First-principles data

| Compound | Functional | Remark | Allen-Feldman thermal conductivity at 300 K [W/(m K)] | Thermal diffusivity at 300 K [mm²/s] |
|---|---|---|---|---|
| melt-quenched amorphous La₀.₅₄Hf₀.₄₆Ox | r²SCAN+rVV10 | a learned potential made the glass; this method failed its lab check; its conductivities tend to be low | 0.735 | 0.331 |
| melt-quenched amorphous Hf₀.₅₄Zr₀.₂₇Y₀.₁Si₀.₀₉Ox | r²SCAN+rVV10 | a learned potential made the glass; this method failed its lab check; its conductivities tend to be low | 0.844 | 0.342 |